Simulation summary

Task: estimate the HSE06 result for SrV2O5 (Pmmn).
Answer: calculated bandgap energy 3.22 eV

Task: estimate the HSE06 result for Sn$_{4}$PbSiN$_{2}$ (No. 10).
Answer: density of states N(E) averaged over approximately E$_{F}$ ± 0.2 eV 0.358 states/eV per atom

Q: What does r2SCAN give for ordered ScHf$_{0.5}$Zr$_{0.5}$ (No. 160)?
A: The main component V$_{zz}$ of the EFG tensor at Hf is 13.3 ×10²¹ V/m², the hafnium electric field gradient (EFG) asymmetry parameter is 0.00, the magnitude of the Hf quadrupole coupling constant is 1085 MHz, the highest Hf NQR frequency is 233 MHz, the main component V$_{zz}$ of the EFG tensor at Zr is 4.53 ×10²¹ V/m² and the zirconium electric field gradient (EFG) asymmetry parameter is 0.00.

Q: What does PET-OMat-S (machine-learned potential) give for intermetallic SrAuBi (No. 109)?
A: The lowest zone-center optical phonon frequency (negative if imaginary) is 18.64 1/cm.